First-principles data

Ba2RuPdGa6 (space group R-3m) by r2SCAN => unit cell volume (hexagonal axes) 669.9 Å³, number of formula units Z 3
NiCuGe (space group Amm2, No. 38) by AM05 => unit-cell volume 165.6 Å³, number of atoms in the cell 12